Computed values

[r2SCAN] FeMo2Nb3 [Cmmm]: G = 68.7 GPa, Young's modulus (Y) = 185 GPa, Poisson ratio (ν) = 0.35, volumetric mass density = 9.04 g/cm³, bulk modulus under hydrostatic loading = 199 GPa, elastic anisotropy index Aᵁ = 0.76
[r2SCAN] In3Cu2Ca3 [C2/m]: G = 20.5 GPa, Young's modulus (Y) = 53.1 GPa, Poisson ratio (ν) = 0.29, volumetric mass density = 5.01 g/cm³, bulk modulus under hydrostatic loading = 41.6 GPa, elastic anisotropy index Aᵁ = 2.4
[r2SCAN+U] CeNiB2O6 [R-3]: G = 53 GPa, Young's modulus (Y) = 143 GPa
[r2SCAN] Ga3Ni2Dy [P6/mmm]: G = 60.7 GPa, Young's modulus (Y) = 157 GPa, Poisson ratio (ν) = 0.29, volumetric mass density = 8.81 g/cm³, bulk modulus under hydrostatic loading = 126 GPa, elastic anisotropy index Aᵁ = 0.10
[r2SCAN] 2H-AlAuO2: G = 78 GPa, Young's modulus (Y) = 205 GPa
[r2SCAN] K2UO4 [I4/mmm]: G = 31 GPa, Young's modulus (Y) = 80 GPa
[r2SCAN] Ga2NiMn [P4/mmm]: G = 54.0 GPa, Young's modulus (Y) = 141 GPa, Poisson ratio (ν) = 0.31, volumetric mass density = 8.14 g/cm³, elastic anisotropy index Aᵁ = 2.1
[r2SCAN+rVV10] MgInAlS4 [P3m1]: G = 21 GPa, Young's modulus (Y) = 53 GPa
[r2SCAN+U] V3ZnO7 [Pnma]: G = 38.0 GPa, Young's modulus (Y) = 98.5 GPa, Poisson ratio (ν) = 0.30, volumetric mass density = 4.09 g/cm³, bulk modulus under hydrostatic loading = 76.5 GPa, elastic anisotropy index Aᵁ = 1.8
[r2SCAN] Sm2Ru2O7 [Fd-3m]: G = 90.8 GPa, Young's modulus (Y) = 237 GPa, Poisson ratio (ν) = 0.31, volumetric mass density = 7.50 g/cm³, bulk modulus under hydrostatic loading = 206 GPa, elastic anisotropy index Aᵁ = 0.00
[r2SCAN+rVV10] C14H38N4NiO10 [P-1]: G = 6.1 GPa, Young's modulus (Y) = 16.5 GPa, Poisson ratio (ν) = 0.35, volumetric mass density = 1.54 g/cm³, bulk modulus under hydrostatic loading = 17.5 GPa, elastic anisotropy index Aᵁ = 3.3
[r2SCAN] Hf4S [P2/c]: G = 64.9 GPa, Young's modulus (Y) = 165 GPa, Poisson ratio (ν) = 0.27, volumetric mass density = 11.7 g/cm³, bulk modulus under hydrostatic loading = 122 GPa, elastic anisotropy index Aᵁ = 0.69